| Crystal | Space group | System | Method | Result | expt. |
|---|---|---|---|---|---|
| SnTiO3 | R-3, #148 | - | r2SCAN | crystallographic density Dx 4.41 g/cc; energy relative to competing phases 7 meV/atom; E_coh 5.82 eV/atom | - |
| Cu4RbSe3 | P4/mmm, #123 | - | r2SCAN | crystallographic density Dx 5.95 g/cc; energy relative to competing phases 11 meV/atom; DOS at EF 0.39 per eV per atom | - |
| BaLaAgCl6 | P-6 | - | PBEsol | crystallographic density Dx 4.41 g/cc | - |
| NbTaCa2N4 | R-3m, #166 | - | r2SCAN+rVV10 | crystallographic density Dx 7.11 g/cc; energy relative to competing phases 11 meV/atom; E_coh 6.32 eV/atom; DOS at EF 0.36 per eV per atom | - |
| Sn2P2Se6 | R-3, #148 | - | optB86b-vdW | crystallographic density Dx 4.72 g/cc; energy relative to competing phases 31 meV/atom | Sn2P2Se6 (phase not stated): density 4.99 g/cm³ (monoclinic) |
| kagome metal Bi5Ti3Cs | - | - | PBE | crystallographic density Dx 7.50 g/cc; energy relative to competing phases -89 meV/atom; E_coh 3.57 eV/atom; DOS at EF 0.59 per eV per atom | - |
| Al2Se2S | Imm2 | - | r2SCAN+rVV10 | crystallographic density Dx 3.40 g/cc; energy relative to competing phases 19 meV/atom; E_coh 4.26 eV/atom | - |
| Al3CuZr2 | P6_3/mmc, #194 | NSP calculation | r2SCAN | crystallographic density Dx 5.37 g/cc; E_coh 4.90 eV/atom; DOS at EF 0.739 per eV per atom | - |
| β-cristobalite-type GeO2 | I-42d, #122 | - | r2SCAN | crystallographic density Dx 3.60 g/cc; E_coh 4.88 eV/atom | GeO2 (tetragonal, P42/mnm): density 6.239 g/cm³ (298 K), cohesive energy 4.9919 eV per atom (0 K) |
| Ag2K2GeSe4 | P2/c, #13 | - | r2SCAN+rVV10 | crystallographic density Dx 4.79 g/cc; energy relative to competing phases 7 meV/atom; E_coh 3.28 eV/atom | Ag2K2GeSe4 (orthorhombic): density 4.56 g/cm³ (X-ray density) |
| Sc2Ni2O7 | Fd-3m, #227 | - | r2SCAN | crystallographic density Dx 5.03 g/cc; energy relative to competing phases -31 meV/atom; E_coh 5.66 eV/atom | - |
| Pt2Li2H3 | Pmmm, #47 | - | PBEsol | crystallographic density Dx 10.71 g/cc; DOS at EF 0.16 per eV per atom | - |
| Nb7Pt | F4132 | - | r2SCAN | crystallographic density Dx 9.86 g/cc; E_coh 6.59 eV/atom; DOS at EF 0.686 per eV per atom | - |
| bixbyite-type Pr2O3 | - | - | r2SCAN | crystallographic density Dx 6.16 g/cc; energy relative to competing phases -447 meV/atom | density 6.34 g/cm³ (bixbyite) |
| CrSi2 | Cccm | no spin | r2SCAN | crystallographic density Dx 5.17 g/cc; E_coh 4.52 eV/atom | CrSi2 (hexagonal, P6222): density 4980 kg/m³ |
| MoAs2P6 | C2/m | - | r2SCAN | crystallographic density Dx 4.18 g/cc; energy relative to competing phases 61 meV/atom; E_coh 3.68 eV/atom; DOS at EF 0.08 per eV per atom | - |